crystal	space group	case	functional	remark	result
MnNb3(PO4)6	P1, No. 1	-	r2SCAN+U	-	conduction-band effective mass 4.80 m₀
Cd3TeSeS	P6_3mc, No. 186	-	the study of doping limits (r2SCAN+rVV10, against HSE06's band edges)	-	n-type Fermi-level pinning position below the conduction band edge -0.71 eV
LaHfO2N	I212121	-	r2SCAN meta-GGA	signs depend on the cell's orientation	r52^el 0.85 pm/V; r63^el 0.81 pm/V; r41^el 0.91 pm/V
Nb-Pt-Au compound Nb6PtAu	Pm-3, No. 200	-	r2SCAN meta-GGA	-	shortest Nb–Nb distance 2.55 Å; NN Nb–Pt separation 2.89 Å; NN Nb–Au separation 2.91 Å
La3ScO6 (lanthanum scandium oxide)	R-3, No. 148	electrons	HSE06+SOC	-	300 K Seebeck coefficient when doped to 1e+18 carriers per cubic centimeter -439 μV/K; 300 K Seebeck coefficient when doped to 1e+19 carriers per cubic centimeter -249 μV/K; 300 K Seebeck coefficient when doped to 1e+20 carriers per cubic centimeter -129 μV/K; 300 K Seebeck coefficient when doped to 1e+21 carriers per cubic centimeter -113 μV/K
C30H34N8O8	P-1, No. 2	-	r2SCAN+rVV10	-	E_hull 207 meV per atom; cohesive energy E_c 4.89 eV per atom; ρ 1.47 g/cm³
AgAlSiO4	I-4, No. 82	-	r2SCAN meta-GGA	-	square root of the c-axis mean-square displacement (MSD) of Ag at 298 K 0.146 Å; root mean square atomic displacement (Ag, ⊥ c, 298 K) 0.110 Å; square root of the c-axis mean-square displacement (MSD) of Al at 298 K 0.082 Å; root mean square atomic displacement (Al, ⊥ c, 298 K) 0.076 Å; square root of the c-axis mean-square displacement (MSD) of Si at 298 K 0.079 Å; root mean square atomic displacement (Si, ⊥ c, 298 K) 0.077 Å
Sr3FeRhO6 (strontium iron rhodium oxide)	R-3c, No. 167	-	r2SCAN+U	-	E_hull 0.0 meV per atom; ρ 5.88 g/cm³
MgCo2F6	R3	-	r2SCAN+U	-	E_hull 90 meV per atom; ρ 3.87 g/cm³
In4HgSe3	P2/c	-	GGA-PBEsol	-	enthalpy of formation -0.35 eV per atom
Sc-Pt-Ga compound ScPt5Ga	P4/mmm, No. 123	-	r2SCAN meta-GGA	-	real relative permittivity (n² − k²) at 633 nm 9.6; optical dielectric constant (imaginary part, 633 nm) 33
monoclinic NiP2	C2/c, No. 15	+3% equibiaxial strain in (010), other strain components zero	PET-OMat-S (machine-learned potential)	-	lowest zone-centre optic mode frequency (negative when imaginary) 121.9 cm-1
MnPd4PtP (manganese palladium platinum phosphide)	P4/mmm, No. 123	-	GGA-PBEsol	-	electron-phonon resistivity at 300 K 8.4 μΩ-cm
Mn-Ru-Ir compound MnRuIr2	P4/mmm, No. 123	-	r2SCAN meta-GGA	-	3d-projected electron count per Mn site in the occupied bands 5.6; Mn 3d-band center vs. E_F (occupied states) -2.98 eV; 4d-projected electron count per Ru site in the occupied bands 7.2; Ru 4d-band center vs. E_F (occupied states) -3.17 eV; 5d-projected electron count per Ir site in the occupied bands 7.9; Ir 5d-band center vs. E_F (occupied states) -3.61 eV
YCo2Si2 (yttrium cobalt silicide)	I4/mmm, No. 139	Vac_Y⁰, supercell of 25 atoms	MN12-L	-	electronic density of states near the Fermi level (within about 0.4 eV) 0.424 states/eV per atom
Pt3Se4Te2	Cm, No. 8	-	DFT-LDA	-	electronic density of states near the Fermi level (within about 0.2 eV) 0.338 states/eV per atom